{"compound": "ordered Sn0.125Si0.875", "space_group": "I-42m, no. 121", "method": "DFT-r2SCAN", "volume of the conventional unit cell [Å³]": 346.2, "number of atoms in the cell": 16}
{"compound": "BaSr23Ca8O32", "space_group": "P4/mmm, no. 123", "method": "r²SCAN0", "conventional cell volume (64 atoms) [Å³]": 1045}
{"compound": "YScAg4", "space_group": "C2/m", "method": "OFR2", "cell volume V [Å³]": 232.6, "number of formula units Z": 2}
{"compound": "wurtzite beryllium oxide", "method": "DFT-r2SCAN", "cell volume V [Å³]": 27.40, "number of formula units Z": 2}
{"compound": "Nb2BeSi", "space_group": "P21/m", "method": "DFT-r2SCAN", "volume of the conventional unit cell (8 atoms) [Å³]": 114.4}
{"compound": "hcp nickel", "method": "DFT-r2SCAN", "cell volume (2 atoms) [Å³]": 21.07}
{"compound": "La8As4PS3", "space_group": "R-3m, no. 166", "method": "r²SCAN+rVV10", "volume of the conventional unit cell (hexagonal axes) [Å³]": 1325, "number of atoms in the cell": 48}
{"compound": "NaLaScNbO6", "space_group": "C2/m, no. 12", "method": "DFT-r2SCAN", "unit cell volume [Å³]": 510.0, "number of formula units Z": 4}
{"compound": "LiSrN2", "space_group": "Amm2, no. 38", "method": "DFT-r2SCAN", "cell volume [Å³]": 105.8, "number of formula units Z": 2}
{"compound": "Au2Ti7N6", "space_group": "P-3m1, no. 164", "method": "DFT-r2SCAN", "cell volume (15 atoms) [Å³]": 165.9, "volume per atom [Å³]": 11.06}
{"compound": "NaBiTe2", "space_group": "Fdd2, no. 43", "method": "DFT-PBEsol", "cell volume V (32 atoms) [Å³]": 1017}
{"compound": "B2 RhY", "method": "DFT-PBEsol", "volume of the unit cell (2 atoms) [Å³]": 38.67}
{"compound": "Ga3PAs2", "space_group": "Imm2", "method": "DFT-PBE", "unit cell volume (Z = 2) [Å³]": 272.3}
{"compound": "WSn3Te8", "space_group": "P-6m2, no. 187", "method": "optB88-vdW", "volume of the conventional unit cell [Å³]": 383.6, "number of formula units Z": 1}
{"compound": "LaSc2Si3", "space_group": "P4/mmm, no. 123", "method": "PET-OMat-S (machine-learned potential)", "volume of the unit cell [Å³]": 120.7, "number of formula units Z": 1}
{"compound": "TaW3S4Se4", "space_group": "P3m1, no. 156", "method": "PBE+D3(BJ)", "volume of the conventional unit cell [Å³]": 227.5, "number of formula units Z": 1, "volume per atom [Å³]": 18.96}
{"compound": "SrNi2C2", "space_group": "Pbam, no. 55", "method": "DFT-r2SCAN", "volume of the unit cell (Z = 2) [Å³]": 153.2}
{"compound": "Ba4F4I3Cl", "space_group": "I4mm", "method": "DFT-PBE", "volume of the unit cell [Å³]": 679.1, "number of atoms in the cell": 24}
{"compound": "Na4BaAs2", "space_group": "R-3m", "method": "DFT-r2SCAN", "conventional cell volume (hexagonal axes, 21 atoms) [Å³]": 565.9}
{"compound": "KTP-type thallium titanyl phosphate", "method": "revPBE", "unit cell volume [Å³]": 950.4, "number of formula units Z": 8, "volume per atom [Å³]": 14.85}
{"compound": "B2 CoGa", "space_group": "Pm-3m", "method": "revPBE", "unit cell volume [Å³]": 24.56, "number of atoms in the cell": 2}
{"compound": "alpha-MgCl2", "space_group": "R-3m", "method": "rev-vdW-DF2", "volume of the conventional unit cell (hexagonal axes, 9 atoms) [Å³]": 199.3}
{"compound": "W2CuAl5", "space_group": "P4/mmm, no. 123", "method": "r²SCAN+rVV10", "conventional cell volume [Å³]": 115.1, "number of formula units Z": 1}
{"compound": "Sn2PtSe6", "space_group": "P-3m1, no. 164", "method": "PET-OMat-S+D3(BJ) (machine-learned potential)", "cell volume V (9 atoms) [Å³]": 209.4}
{"compound": "InSb", "space_group": "Pmmn", "method": "revPBE+D3(BJ)", "conventional cell volume (4 atoms) [Å³]": 109.3, "volume per atom [Å³]": 27.32}
{"compound": "AcAgTeO6", "space_group": "P312, no. 149", "method": "SevenNet-l3i5 (machine-learned potential)", "volume of the unit cell (9 atoms) [Å³]": 137.0}
{"compound": "K4BaSi3O9", "space_group": "Ama2", "method": "DFT-r2SCAN", "volume of the unit cell [Å³]": 1083, "number of atoms in the cell": 68}
{"compound": "perovskite NdCuO3", "space_group": "Pnma, no. 62", "method": "DFT-r2SCAN", "unit cell volume (20 atoms) [Å³]": 225.6}
{"compound": "tin carbide (SnC)", "space_group": "R3m, no. 160", "method": "optB88-vdW", "unit cell volume (hexagonal axes) [Å³]": 221.1, "number of atoms in the cell": 12, "volume per atom [Å³]": 18.42}
{"compound": "AuAlSSe", "space_group": "I212121", "method": "DFT-PBEsol", "unit cell volume (Z = 4) [Å³]": 351.8, "volume per atom [Å³]": 21.99}
{"compound": "Ca2Pd7ZnP3", "space_group": "I-4m2, no. 119", "method": "DFT-r2SCAN", "volume of the unit cell (Z = 2) [Å³]": 434.2}
{"compound": "Sc4IrZn3", "space_group": "P4/mmm, no. 123", "method": "DFT-r2SCAN", "volume of the unit cell (8 atoms) [Å³]": 142.9}